Computed values

## CsTh₂As₂P (space group P3m1)
r2SCAN+rVV10 results
total magnetic moment: 0.00 μB/formula unit

## Sr7LaBi6Br2 (space group Cm)
r2SCAN+rVV10 results
magnetic moment: 0.00 μB/formula unit

## molybdenum sulfoselenide (space group Cm)
r2SCAN+rVV10 results
total spin moment per formula unit: 0.00 μB

## V₂SSe₃ (space group P3̄m1)
DFT (LDA) results
remark: another spin order may be lower
total magnetic moment per formula unit: 1.34 μB